Simulation summary

When NaMgAsO4 [I-4] is calculated with HSE12s, the calculated band gap E<sub>g</sub> is 6.2 eV.
When SrAu [#166] is calculated with hybrid DFT (HSE06), the calculated band gap E<sub>g</sub> is 0.0 eV.
When chromium(II) chloride [#58] is calculated with r²SCAN+D4, the calculated band gap E<sub>g</sub> is 1.4 eV.
When SrAg4Zn [P-6m2] (+3% biaxial strain in the (0001) plane) is calculated with HISS, the calculated band gap E<sub>g</sub> is 0.0 eV.
When TaPd [#123] is calculated with OFR2, the calculated band gap E<sub>g</sub> is 0.0 eV.
We ran hybrid DFT (HSE06) on KLiZnO<sub>2</sub> [#12] and found that its calculated band gap E<sub>g</sub> is 4.0 eV.
We ran HISS+SOC on ScInAu<sub>2</sub>O<sub>6</sub> [#10] and found that its calculated band gap E<sub>g</sub> is 2.8 eV.
When RbLiGeF<sub>6</sub> [#149] (shear strain of +1.2% between the [0001] and [1-100] directions) is calculated with hybrid DFT (HSE06), the calculated band gap E<sub>g</sub> is 8.7 eV.